Task: estimate the r2SCAN meta-GGA result for BaPd2CdSn (space group P4/nmm).
Answer: conventional cell volume 245.6 Å³, number of formula units Z 2 and volume per atom 24.56 Å³

Q: What does DFT (PBEsol) give for BiAgO2 (space group C2/m)?
A: The volume of the unit cell is 287.7 Å³, the number of formula units Z is 4 and the volume per atom is 17.98 Å³.